Calculated properties

Formula  Space group  System  Theory  Remark  Result
Ca$_{3}$Ag$_{2}$Ga  No. 123  (100)-plane biaxial strain: +1%  HISS  -  density of states within about 0.2 eV of the Fermi energy 0.526 states/eV per atom; energy relative to the unstrained structure 1.097 meV per atom; average in-plane stress (tensile positive) 0.695 GPa
Nb$_{2}$Co$_{4}$Pt$_{3}$  No. 164  -  DFT (LDA)  -  density of states within about 0.2 eV of the Fermi energy 1.294 states/eV per atom; spin polarization near the Fermi level -22.05 %; maximum spin magnetic moment on a single atom 0.973 μB
TaWAl  Fmm2  -  vdW-DF  -  density of states within about 0.2 eV of the Fermi energy 0.431 states/eV per atom
TiCrNiAl  No. 216  under uniaxial strain of +1.2% in the [001] direction  AM05+SOC  -  density of states within about 0.2 eV of the Fermi energy 1.830 states/eV per atom; maximum spin magnetic moment on a single atom 1.637 μB; maximum absolute site-resolved orbital moment m$_{orb}$ 0.020 μB
Nb$_{2}$Mo$_{2}$CN$_{3}$  No. 156  -  optPBE-vdW  -  density of states within about 0.2 eV of the Fermi energy 0.273 states/eV per atom
Sr$_{4}$N$_{4}$ClF  No. 5  in the unit cell of Ba$_{4}$N$_{4}$ClF  DFT (r2SCAN)  -  density of states within about 0.2 eV of the Fermi energy 0.448 states/eV per atom
Sn3Ge5  Pmm2  -  DFT (LDA)  -  density of states within about 0.2 eV of the Fermi energy 0.085 states/eV per atom
MnCo$_{4}$In$_{3}$  No. 166  (0001)-plane biaxial strain: +1%  DFT-PBEsol  -  density of states within about 0.2 eV of the Fermi energy 0.738 states/eV per atom; spin polarization near the Fermi level 14.80 %; maximum spin magnetic moment on a single atom 3.221 μB; energy relative to the unstrained structure 2.703 meV per atom; average in-plane stress (tensile positive) 3.139 GPa
Hf$_{2}$CN  No. 129  (110) face, film thickness 4.6 Å  DFT-PBEsol  doubtful  density of states within about 0.2 eV of the Fermi energy 0.322 states/eV per atom
Ti2RhN  R-3m  -  DFT (r2SCAN)  -  density of states within about 0.2 eV of the Fermi energy 0.769 states/eV per atom; average v$_{F}$ 3.128 10⁵ m/s; Drude ħω_p (rms average over x, y and z) 4.508 eV; ħω_p,ab 5.037 eV; ω$_{p}$ ∥ c 3.196 eV; orientation-averaged ρλ product 8.496 10⁻¹⁶ Ω m²
Ta2RhPt  Cmmm  -  TM  -  density of states within about 0.2 eV of the Fermi energy 0.664 states/eV per atom; average v$_{F}$ 5.783 10⁵ m/s
VTiSiC$_{3}$  No. 156  under 3 GPa pressure  hybrid DFT (HSE06)  -  density of states within about 0.2 eV of the Fermi energy 0.256 states/eV per atom
ordered Ge$_{0.9}$Sn$_{0.1}$  No. 82  (001)-plane biaxial strain: +0.8%  PBEsol+SOC  -  density of states within about 0.2 eV of the Fermi energy 0.019 states/eV per atom
Y3Pd2Al  P4/mmm  (110) surface, 9.8 Å film  DFT-PBEsol  -  density of states within about 0.2 eV of the Fermi energy 0.621 states/eV per atom
Rh$_{2}$CuGe  No. 225  -  DFT-PBEsol  -  density of states within about 0.2 eV of the Fermi energy 0.387 states/eV per atom; average v$_{F}$ 5.211 10⁵ m/s; VRH shear modulus G 80.10 GPa; VRH Young's modulus 215.5 GPa; c$_{11}$ 310.2 GPa; c$_{12}$ 192.2 GPa
ScZrN$_{2}$  No. 123  (110) face, film thickness 4.5 Å  DFT (r2SCAN)  -  density of states within about 0.2 eV of the Fermi energy 0.352 states/eV per atom
Ti7Bi  I4/mmm  -  DFT (LDA)  -  density of states within about 0.2 eV of the Fermi energy 1.408 states/eV per atom
Mo$_{5}$Sn  No. 65  in the unit cell of Ta$_{5}$Sn  HISS  -  density of states within about 0.2 eV of the Fermi energy 0.702 states/eV per atom
ordered LaZn$_{0.5}$Cd$_{0.5}$  No. 25  -  BLYP  -  density of states within about 0.2 eV of the Fermi energy 1.090 states/eV per atom; average v$_{F}$ 2.742 10⁵ m/s
TiPtAu$_{2}$  No. 63  -  LAK  -  density of states within about 0.2 eV of the Fermi energy 0.665 states/eV per atom
Eu$_{2}$CuAu$_{3}$Si$_{4}$  No. 21  -  DFT-PBEsol  -  density of states within about 0.2 eV of the Fermi energy 1.159 states/eV per atom; spin polarization near the Fermi level 76.43 %; maximum spin magnetic moment on a single atom 6.445 μB
MgYPt$_{2}$  No. 123  (110) face, film thickness 7.3 Å  DFT (r2SCAN)  doubtful  density of states within about 0.2 eV of the Fermi energy 0.409 states/eV per atom
TaNb$_{2}$  No. 139  -  DFT (LDA)  -  density of states within about 0.2 eV of the Fermi energy 1.493 states/eV per atom; average v$_{F}$ 4.589 10⁵ m/s
InAuNiSn  No. 156  (11$\bar{2}$0)-plane biaxial strain: +1.5%  OFR2  -  density of states within about 0.2 eV of the Fermi energy 0.525 states/eV per atom; average v$_{F}$ 7.285 10⁵ m/s; average in-plane stress (tensile positive) 1.833 GPa